{"compound": "monoclinic intermetallic KScGa₈", "space_group": "#12", "method": "GGA-PBEsol", "unit-cell volume (20 atoms) [Å³]": 394.8}
{"compound": "AgAlHfSe4", "space_group": "I-4", "method": "HSE", "unit-cell volume [Å³]": 397.9, "number of atoms in the cell": 14, "volume per atom [Å³]": 28.42}
{"compound": "tetragonal calcium tin sulfide CaSnS₂", "space_group": "#123", "method": "rMS-RPBEl", "unit-cell volume [Å³]": 98.30, "number of formula units Z": 1}
{"compound": "hexagonal barium titanium trisulfide", "space_group": "#194", "method": "SevenNet-l3i5 (machine-learned potential)", "unit-cell volume [Å³]": 235.0, "number of formula units Z": 2}
{"compound": "tetragonal Ti₄CN", "space_group": "#119", "method": "PET-OMAD-S (machine-learned potential)", "unit-cell volume (12 atoms) [Å³]": 152.8, "volume per atom [Å³]": 12.74}
{"compound": "Cd4TeSe3", "space_group": "Pmm2", "method": "r2SCAN+rVV10", "unit-cell volume [Å³]": 238.7, "number of formula units Z": 1}
{"compound": "quartz (silicon dioxide)", "space_group": "#154", "method": "rigid-ion Morse (force field)", "unit-cell volume [Å³]": 114.1, "number of formula units Z": 3}
{"compound": "monoclinic YHOS", "space_group": "#11", "method": "r²SCAN", "unit-cell volume [Å³]": 123.8, "number of formula units Z": 2}